ordered Zr0.5Ti0.5Co (Fm-3m, no. 225), ε_biax = -1.6% in the (111) plane by WC -> electronic density of states near the Fermi level (within about 0.2 eV) 1.131 states/eV per atom, Fermi-surface average of vF 2.753 10⁵ m/s, degree of spin polarisation around EF 9.59 %, max. atomic spin moment ms 0.815 μB
CrAlGaF6 (C2, no. 5) by r²SCAN+U and HSE06 -> static dielectric constant ε0 11.9
SnAg3 (Imm2, no. 44) by PBEsol + SOC -> median phonon energy weighted by contribution to the resistivity at 77 K 8.5 meV
CrPoAt (P2_1/m, no. 11) by r²SCAN+rVV10 -> formation energy -0.30 eV atom⁻¹
SnSrBa (F-43m, no. 216) by PBEsol (remark: without LO-TO splitting) -> highest optical phonon frequency at Γ 98 cm^-1
MnMo2B2 (P4/mbm, no. 127), (3 1 0)-oriented surface by r2SCAN -> vacuum work function 4.29 eV
Zr8C4O3 (C2/m), interstitial N by r2SCAN -> net cell magnetic moment change ΔM for one added N atom 0.00 μB
Tl6BrCl5 (C2/m, no. 12) by HSE06 -> calculated minimum direct energy gap 2.94 eV, calculated band-gap energy (incl. SOC) 2.73 eV, calculated lowest direct bandgap including spin-orbit interaction 2.73 eV
Cu2Rh3La (P6/mmm, no. 191) by r2SCAN -> mean net atomic charge of La from Bader analysis 1.63 e, mean net atomic charge of Rh from Bader analysis -0.51 e, mean net atomic charge of Cu from Bader analysis -0.05 e
Zn4MgSSe4 (I-4m2, no. 119) by PET-OMAD-S+D3(BJ) (machine-learned potential) -> lowest zone-centre optic mode frequency (negative when imaginary) 43.47 cm^-1
SiS2 (P2_1/c, no. 14) by r²SCAN+rVV10 -> hole effective mass along [010] 1.4 m_e, valence-band hole effective mass at an angle of 4° to c 2.0 m_e, m* of holes at 4° from the normal to (100) 4.9 m_e
vuagnatite (CaAlSiO5H) by r2SCAN -> highest LO frequency of the IR-active modes 2795 cm^-1
BaY3B4O12 (R32, no. 155) by r2SCAN -> distance between the nearest boron and oxygen atoms 1.36 Å, distance between the nearest yttrium and oxygen atoms 2.20 Å, distance between the nearest barium and oxygen atoms 2.69 Å
silicon yttrium oxynitride glass (Y/(Si+Y) = 0.39, N/(N+O) = 0.14) by r²SCAN+rVV10 (remark: a learned potential made the glass) -> harmonic lattice specific heat CV at 500 K 0.708 J/g·K, harmonic lattice specific heat CV at 600 K 0.746 J/g·K
V3IrN (Pm-3m) by PBEsol -> cell volume per atom 11.6 Å3/atom
Sn2La5O12 (C2/m, no. 12) by r2SCAN -> mean on-site interatomic force constant (IFC) for La 147 N/m, mean on-site interatomic force constant (IFC) for Sn 359 N/m, mean on-site interatomic force constant (IFC) for O 136 N/m